Computed values

NaFeOF2 (space group Pna2_1, No. 33)
functional: r2SCAN+U
magnetic moment: 0.00 μB/formula unit